We ran DFT-r2SCAN on triclinic AlPOTeSe<sub>2</sub> (P1, No. 1) and found that its unit cell volume (Z = 1) is 156.7 Å³ and its volume per atom is 26.12 Å³.

We ran PET-OMat-S (machine-learned potential) on Li4Pd4Ge (I4/mmm) and found that its unit cell volume is 253.9 Å³, its number of atoms in the cell is 18 and its volume per atom is 14.10 Å³.

We ran DFT-PBEsol on tetragonal InGaN<sub>2</sub> (P-4m2, No. 115) and found that its unit cell volume is 53.25 Å³ and its number of atoms in the cell is 4.

We ran DFT-r2SCAN on InGa3Sb4 (Pmm2) and found that its unit cell volume is 243.0 Å³, its number of formula units Z is 1 and its volume per atom is 30.37 Å³.

We ran PET-OMat-S (machine-learned potential) on chalcopyrite-type CuPN<sub>2</sub> and found that its unit cell volume is 156.2 Å³ and its number of atoms in the cell is 16.

When rhombohedral CaMn(BO<sub>3</sub>)<sub>2</sub> (R-3, No. 148) is calculated with r²SCAN+U, the unit cell volume (hexagonal axes) is 301.5 Å³ and the number of formula units Z is 3.

We ran DFT-HSE06 on BaMgN12 (F222) and found that its unit cell volume is 800.7 Å³ and its number of formula units Z is 4.

When tetragonal BaScAu<sub>2</sub> (P4/mmm, No. 123) is calculated with AM05, the unit cell volume is 94.73 Å³ and the number of atoms in the cell is 4.

When monoclinic WSn<sub>3</sub>S<sub>6</sub>Se<sub>2</sub> (Pm, No. 6) is calculated with rev-vdW-DF2, the unit cell volume (Z = 1) is 277.9 Å³ and the volume per atom is 23.16 Å³.

When orthorhombic Co<sub>4</sub>Pt<sub>2</sub>TiNiAl<sub>8</sub> (Imm2, No. 44) is calculated with DFT-r2SCAN, the unit cell volume (Z = 2) is 411.8 Å³.

When CeCo3B2 (P6/mmm, no. 191) is calculated with MS2, the unit cell volume is 65.28 Å³ and the number of formula units Z is 1.

When orthorhombic BaPd<sub>2</sub>Si (Pmmn, No. 59) is calculated with DFT-r2SCAN, the unit cell volume (Z = 2) is 182.9 Å³.

We ran DFT-r2SCAN on monoclinic Rh<sub>4</sub>Sn<sub>3</sub>Si (Pm, No. 6) and found that its unit cell volume is 141.0 Å³ and its number of formula units Z is 1.

We ran DFT-r2SCAN on La2MoO6 (P21/c) and found that its unit cell volume is 228.4 Å³ and its number of atoms in the cell is 18.

When tetragonal CuPuOS (P4/nmm, No. 129) is calculated with r²SCAN+rVV10, the unit cell volume (8 atoms) is 123.9 Å³ and the volume per atom is 15.49 Å³.

When rhombohedral InAlSe<sub>3</sub> (R-3c, No. 167) is calculated with DFT (LDA), the unit cell volume (hexagonal axes) is 670.2 Å³ and the number of formula units Z is 6.